Q: What does a dielectric-dependent hybrid with spin–orbit coupling give for the interface of La0.5Bi0.5Ga0.5Y0.5O3 with PbZrO3, pseudomorphic on PbHfO3(001) (remark: this method failed a lab check: barrier for electrons)?
A: The E_c(second layer) - E_c(first layer) is 0.0531 eV.

Q: What does r²SCAN give for intermetallic Hf2MoAl3(10-10) surface (P6_3/mmc)?
A: The surface formation energy is 1.83 J/m^2.

Q: What does r2SCAN+rVV10 give for P63/mmc Zr3Al3C5(0001) on F-43m AlSb(111)A, fit 2?
A: The minimum interfacial distance is 2.14 angstrom and the interfacial dipole energy is -0.916 eV.

Task: estimate the r2SCAN+rVV10 result for CsAsSe3 (P2_1).
Answer: first-neighbor distance r(As–Se) 2.28 angstrom, shortest Se–Se bond length 2.33 angstrom and first-neighbor distance r(Cs–Se) 3.61 angstrom

Q: What does r²SCAN give for HfVAl2 (P4/mmm)?
A: The shortest Al–Al bond length is 2.85 angstrom and the first-neighbor distance r(Hf–V) is 2.85 angstrom.

Task: estimate the r2SCAN+rVV10 result for Ca8BiAs5 (I-4).
Answer: V_zz(Bi) 13.8 ×10²¹ V/m², asymmetry parameter of the electric field gradient at Bi 0.00, magnitude of the Bi quadrupole coupling constant 141 MHz and highest nuclear quadrupole resonance frequency of bismuth 23.5 MHz

Task: estimate the r2SCAN with HSE06's shift result for amorphous SiCaOxNy (Si:Ca = 62:38, O:N = 57:43) (remark: a learned potential made the glass).
Answer: calculated band gap energy by the Tauc method 5.094 eV and refractive index at 633 nm 1.817

Task: estimate the r2SCAN+rVV10 result for Ga3WN5 (Pc).
Answer: D_calc 7.50 g cm⁻³, energy above the lowest-energy combination of other phases 68 meV per atom and atomisation energy per atom 5.19 eV/atom

Q: What does r2SCAN+U give for K3FeTe2O9 (P-3m1)?
A: The volume is 12.2 A^3/atom.

Q: What does r2SCAN+rVV10 give for Tl2YGaCl6 (thallium yttrium gallium chloride) (R-3)?
A: The first-neighbor distance r(Y–Cl) is 2.62 angstrom, the first-neighbor distance r(Ga–Cl) is 2.93 angstrom and the first-neighbor distance r(Tl–Cl) is 3.17 angstrom.

Task: estimate the HSEsol result for HfS (hafnium sulfide) (P6_3/mmc) (remark: without LO-TO splitting).
Answer: highest optical phonon frequency at Γ 339 cm⁻¹

Q: What does PBEsol with spin–orbit coupling give for Bi-IV?
A: The Drude plasma frequency is 4.1 eV, the Fermi-surface rms of the electron group velocity is 0.59 ×10⁶ m/s, the ħω_ln is 3.6 meV, the λ-weighted rms phonon frequency √⟨ω²⟩ is 4.8 meV, the λ⟨(ħω)²⟩ is 52 meV² and the phonon energy at which the cumulative electron-phonon coupling λ(ω) reaches half its total is 3.7 meV.

Task: estimate the DD-r2SCANH result for VOF3 (P-42_1m).
Answer: energy by which the lowest direct gap exceeds the band gap with the DD-r2SCANH functional 0.00 eV

Task: estimate the HSE result for Mg_{i} in Bi2MgO6 (bismuth magnesium oxide) (P4_2/mnm) (remark: further charges may be stable).
Answer: (+/2+) thermodynamic transition level above the valence band edge 0.99 eV, (+/2+) thermodynamic transition level below the conduction band edge 0.05 eV, (0/+) thermodynamic transition level above the valence band edge 1.02 eV and (0/+) thermodynamic transition level below the conduction band edge 0.01 eV

Q: What does r²SCAN give for Rb2ZrW3O12 (rubidium zirconium tungsten oxide) (C2)?
A: The electron effective mass m* is 3.40 mₑ.

Task: estimate the r2SCAN+rVV10 result for C10H7BrClNO (P-1).
Answer: bulk modulus 12 GPa

Task: estimate the r²SCAN result for Ti3C2 (titanium carbide) (C2/m).
Answer: ħω_p 3.40 eV, r.m.s. Fermi speed 3.57 ×10⁵ m/s, resistivity–mean free path product (ρλ) 15.6 ×10⁻¹⁶ Ω m², minimum plasma frequency 2.72 eV, maximum plasma energy ħω_p 3.71 eV and ρ_0λ along the best axis 13.3 ×10⁻¹⁶ Ω m²

Task: estimate the r²SCAN result for BaMg2Cd4 (Pnma).
Answer: G-modulus 20 GPa and Young's modulus (Y) 53 GPa

Q: What does r²SCAN give for Y3Au4Ga7 (C2/m)?
A: The CIELAB lightness L* is 83, the a* value is 1, the b* is 6 and the C* (CIELAB color) is 6.

Q: What does HSE06 with spin–orbit coupling give for holes in Sr2ScTaS6 (strontium scandium tantalum sulfide) (P2_1/c)?
A: The maximum power factor divided by relaxation time at room temperature is 4.8 ×10¹⁰ W/(m K² s), the maximum power factor divided by relaxation time at 600 K is 14 ×10¹⁰ W/(m K² s) and the maximum power factor divided by relaxation time at 900 K is 24 ×10¹⁰ W/(m K² s).

Q: What does r²SCAN give for intermetallic Sc6Ni5Sn (Cmmm)?
A: The partial DOS of Sc 3d states at E_F per eV and Sc atom is 0.57, the partial DOS of Ni 3d states at E_F per eV and Ni atom is 0.56, the partial DOS of Sn 5s states at E_F per eV and Sn atom is 0.030 and the partial DOS of Sn 5p states at E_F per eV and Sn atom is 0.45.

Task: estimate the r²SCAN result for MnP-type NiGe (at a temperature of 600 K).
Answer: median phonon MFP for thermal transport 8.2 nm, median group velocity of heat-carrying phonons 2.7 km s⁻¹ and κ-weighted median phonon relaxation time 2.8 ps

Task: estimate the r²SCAN result for Sr2Pd3O8 (strontium palladium oxide) (C2/m) (at a temperature of 600 K).
Answer: lattice thermal conductivity 5.9 W m-1 K-1, isotope-pure lattice thermal conductivity (LTC) 5.9 W m-1 K-1, lattice thermal conductivity at a grain size of 100 nm 4.1 W m-1 K-1, lattice heat diffusivity 2.1 mm²/s, isochoric heat capacity per unit volume 2.79 MJ/(m³ K) and anharmonic phonon line width in % of frequency (heat-capacity-weighted average) 1.7

Q: What does HSE06 with spin–orbit coupling give for holes in In6Se7 (indium selenide) (P2_1/m)?
A: The S (300 K, doping 1e+18 cm⁻³) is 362 μV/K, the S (300 K, doping 1e+19 cm⁻³) is 179 μV/K and the S (300 K, doping 1e+20 cm⁻³) is 63 μV/K.